DFT results

Calculations on K4Sb3 in Cmcm with r²SCAN+rVV10 yield a states at Fermi level with spin-orbit coupling of 0.26 per eV per atom. With r²SCAN, we obtain for Pr3Pd6Sb5 in Pmmn, orthorhombic a states at Fermi level with spin-orbit coupling of 0.43 per eV per atom.